DFT results

[r2SCAN+D3(BJ)-ATM] Ti2CGe MAX phase in P63/mmc: volume of the conventional unit cell = 105.3 Å³, number of atoms in the cell = 8
[SevenNet-0 (machine-learned potential)] LaAgAuGa2 in P4/nmm, #129: volume of the conventional unit cell (Z = 2) = 217.1 Å³, volume per atom = 21.71 Å³
[r2SCAN-L] MgTiPd2 in Cmmm, #65: volume of the conventional unit cell = 126.7 Å³, number of atoms in the cell = 8
[revPBE+D3] Ba4B11O20F in Cmc2_1, #36: volume of the conventional unit cell (144 atoms) = 1776 Å³
[PBE] WOs in P-6m2, #187: volume of the conventional unit cell (2 atoms) = 30.42 Å³, volume per atom = 15.21 Å³
[r2SCAN+rVV10+SOC] PtRhIn2 in P4/mmm, #123: volume of the conventional unit cell (Z = 1) = 67.19 Å³
[r2SCAN] MgLaIr2Ge2 in P-3m1, #164: volume of the conventional unit cell (6 atoms) = 113.1 Å³
[LDA] NiO in P4/nmm: volume of the conventional unit cell (Z = 2) = 37.48 Å³, volume per atom = 9.370 Å³
[r2SCAN] Rh2Sb in Pnma, #62: volume of the conventional unit cell (Z = 4) = 193.3 Å³
[MACE-MPA-0 (machine-learned potential)] K6OSe2 in P-3m1, #164: volume of the conventional unit cell (9 atoms) = 265.0 Å³
[r2SCAN+rVV10] RbBrO3 in R3m, #160: volume of the conventional unit cell (hexagonal axes, 15 atoms) = 258.2 Å³
[r2SCAN] Mg7Se2Te5 in R3m: volume of the conventional unit cell (hexagonal axes, 42 atoms) = 1324 Å³
[r2SCAN] Mg2MnRuN4 in I-4m2, #119: volume of the conventional unit cell = 153.0 Å³, number of formula units Z = 2
[HSE06] NaLi3I4 in Pm-3m, #221: volume of the conventional unit cell = 231.2 Å³, number of formula units Z = 1, volume per atom = 28.90 Å³
[PBEsol] KBaRu2O6 in Pmmm, #47: volume of the conventional unit cell = 120.7 Å³, number of atoms in the cell = 10
[PBEsol] Hg4Se3S in P-43m, #215: volume of the conventional unit cell (8 atoms) = 224.9 Å³